Q: What does MS-B86bl give for V6GeSn5 (P3m1) (remark: doubtful: the run may have ended in a false, metastable or unconverged electronic or spin state; another spin order may be lower)?
A: The net moment per formula unit is 3.74 μB.

Q: What does r²SCAN+rVV10 give for ZrVTe4 (I4/mmm) (remark: the magnetic order is undecided)?
A: The net moment per formula unit is 0.30 μB.

Task: estimate the HSE06 result for TlNO3 (R3m).
Answer: total spin moment 0.00 μB per formula unit

Q: What does HSEsol give for barium hexaferrite (BaFe12O19)?
A: The total spin moment is 20.00 μB per formula unit.